We ran r2SCAN+rVV10 on ErHo2K3Se6 (#12) and found that its energy offset between the first and second valence bands is 0.00 eV.
When tetragonal Pb$_{4}$MnSe$_{4}$Te (I-4) is calculated with PET-OMat-S (machine-learned potential) (remark: without LO-TO splitting), the top zone-centre optical mode is 198 cm-1.
When P4/mmm CoPt(101) on I4/mmm Ca4As2O(001) is calculated with r2SCAN+rVV10 (remark: this method failed a lab check: work of separation), the ideal work of separation is 1.63 J m⁻².
We ran r2SCAN on CaNiGaSi (R3m) and found that its L* is 73, its CIELAB a* is -4, its yellowness (b*) is 7 and its C* value in CIELAB color space is 8.
We ran r2SCAN+U on monoclinic Ni$_{2}$Pt$_{3}$O$_{8}$ (C2/m) (remark: without LO-TO splitting) and found that its top zone-centre optical mode is 677 cm-1.
We ran r2SCAN, against HSE06's band edges on interstitial aluminum (Al$_{i}$) in triclinic TbCuW$_{2}$O$_{8}$ (P-1) (remark: 4f levels left out) and found that its acceptor level above the VBM is 2.25 eV and its energy separation between the deepest defect level and the nearest band edge is 1.26 eV.
We ran r2SCAN on monoclinic CrAgTe$_{4}$ (P2/m) (remark: not the ground state) and found that its net magnetic moment μ is 0.48 μ_B/atom.
When NaZnAsO4·2H2O (P-1) is calculated with r2SCAN, the formation energy per atom is -1.37 eV/atom.
We ran r2SCAN on triclinic Bi$_{8}$NiSi$_{7}$O$_{28}$ (P1) and found that its K$_{0}$ is 72 GPa.
We ran r2SCAN on orthorhombic ScRh$_{4}$Si$_{2}$ (Pnma) and found that its W$_{adh}$ with Cu(001) (DFT, r²SCAN) is 2.60 J m⁻² and its wetting ratio W$_{ad}$/2γ with Cu(001) (r²SCAN) is 0.74.
When interstitial hydrogen (H$_{i}$) in GaAs is calculated with r2SCAN+rVV10, the interstitial hydrogen binding energy is -1.77 eV, the change in cell volume induced by one extra hydrogen atom is 14.0 Å^3 and the change in total magnetization of the cell upon insertion of one H atom is 0.98 Bohr magnetons.
When monoclinic Cr$_{3}$O$_{5}$ (C2/c) is calculated with HSE06, the net magnetic moment μ is 0.00 μ_B/atom.
When rhombohedral Lu$_{2}$CoNi$_{3}$ (R-3m) is calculated with PBEsol, the K$_{0}$ is 149 GPa.
We ran r2SCAN on tetragonal Co$_{2}$NiSi (I-4m2) and found that its net magnetic moment μ is 0.68 μ_B/atom.
We ran r2SCAN on orthorhombic PtZn$_{2}$Cu (Cmmm) and found that its electrical resistivity at 300 K is 8.2 micro-ohm cm.
When monoclinic Ba$_{3}$ZnSn$_{3}$ (C2/m) is calculated with r2SCAN, the elastic stiffness constant C$_{44}$ is 29.0 GPa, the elastic stiffness constant C$_{55}$ is 16.1 GPa, the elastic stiffness constant C$_{66}$ is 15.1 GPa, the elastic stiffness constant C$_{15}$ is -0.7 GPa, the elastic stiffness constant C$_{25}$ is 0.4 GPa and the elastic stiffness constant C$_{35}$ is -1.6 GPa.